First-principles data

Calculations on Sn2O (Imma) with r²SCAN yield a unit cell volume of 400.2 Å³ and a number of atoms in the cell of 12.
Calculations on CaSnO3 (Pnma) with B3LYP yield a unit cell volume (Z = 4) of 253.0 Å³.
Calculations on C4P2F12 (P-1) with r2SCAN+rVV10 yield a unit cell volume (Z = 1) of 231.8 Å³.
Calculations on Zn2CdHgSe4 (I-42m) with r²SCAN yield a unit cell volume of 412.4 Å³, a number of atoms in the cell of 16 and a volume per atom of 25.77 Å³.
With MACE-MPA-0 (machine-learned potential), we obtain for SbSO (I4/mmm) a unit cell volume (12 atoms) of 211.1 Å³.
With vdW-DF3-opt1, we obtain for La2AgPtGa4Al8 (I4/mmm) a unit cell volume of 611.8 Å³, a number of formula units Z of 2 and a volume per atom of 19.12 Å³.
With r²SCAN, we obtain for In2Al2P3Bi (Amm2) a unit cell volume (16 atoms) of 410.3 Å³.
Calculations on InGa2P3 (P3m1) with GFN1-xTB (tight binding) yield a unit cell volume of 140.7 Å³ and a number of formula units Z of 1.
With MACE-MPA-0 (machine-learned potential), we obtain for BaSr2TiAl2O9 (P-3m1) a unit cell volume of 179.4 Å³, a number of formula units Z of 1 and a volume per atom of 11.96 Å³.
With rev-vdW-DF2, we obtain for BaCu (Cmcm) a unit cell volume of 254.3 Å³ and a number of atoms in the cell of 8.
With r²SCAN, we obtain for Lu2RuIr (Fm-3m) a unit cell volume (Z = 4) of 292.8 Å³ and a volume per atom of 18.30 Å³.
With PBE, we obtain for Co2GeSi (Pmn21) a unit cell volume of 99.31 Å³, a number of formula units Z of 2 and a volume per atom of 12.41 Å³.
With PET-OMat-S (machine-learned potential), we obtain for KNaGe7 (P3m1) a unit cell volume of 203.1 Å³, a number of atoms in the cell of 9 and a volume per atom of 22.56 Å³.
With SevenNet-0 (machine-learned potential), we obtain for MgZr4Co5 (P4/mmm) a unit cell volume (Z = 1) of 163.0 Å³.
With r2SCAN+U+rVV10, we obtain for CoPtI6 (C2) a unit cell volume (16 atoms) of 545.9 Å³ and a volume per atom of 34.12 Å³.
Calculations on CsSc16Te20 (P-6m2) with PBEsol yield a unit cell volume (Z = 1) of 1139 Å³.
Calculations on HfZrIr6B (F-43m) with HSE06 yield a unit cell volume of 518.8 Å³ and a number of atoms in the cell of 36.
With r²SCAN, we obtain for Ti (Im-3m) a unit cell volume (2 atoms) of 34.41 Å³.
Calculations on LiYbAg2P2 (P-3m1) with PBEsol yield a unit cell volume (Z = 1) of 100.4 Å³.
With PBEsol, we obtain for MgHfO3 (magnesium hafnate) (R3c) a unit cell volume (hexagonal axes, 30 atoms) of 341.4 Å³ and a volume per atom of 11.38 Å³.
With PET-OMat-S (machine-learned potential), we obtain for S (sulfur) (Pm-3m) a unit cell volume (1 atom) of 17.23 Å³ and a volume per atom of 17.23 Å³.
With SCAN, we obtain for rutile tin dioxide (P42/mnm) a unit cell volume of 72.31 Å³ and a number of atoms in the cell of 6.
Calculations on Zn4NiCuGa2 (P4/mmm) with HSEsol yield a unit cell volume of 109.4 Å³ and a number of atoms in the cell of 8.
With PET-OMAD-S (machine-learned potential), we obtain for IrPt2Te6 (C2/m) a unit cell volume (Z = 2) of 438.2 Å³.